{"formula": "tetragonal CsTl2Br2Cl", "sg": "I4/mmm", "xc": "r²SCAN shifted to the HSE06 gap+SOC", "direct absorption onset at α = 1 μm⁻¹ [eV]": 3.23, "calculated absorption onset energy minus bandgap [eV]": 0.00, "direct absorption onset at α = 10 μm⁻¹ [eV]": 3.66, "direct absorption coefficient at 589 nm [per μm]": 0.00, "ideal solar cell efficiency for a 0.5 μm thick absorber with direct absorption only [%]": 2.7}
{"formula": "orthorhombic Bi24V2O41", "sg": "P222", "case": "ruthenium atom occupying a vanadium lattice site", "xc": "the study of a defect (r²SCAN, along one configuration coordinate)", "defect emission linewidth (FWHM) at T = 300 K [eV]": 0.53, "Huang–Rhys parameter S of the defect center": 11.3}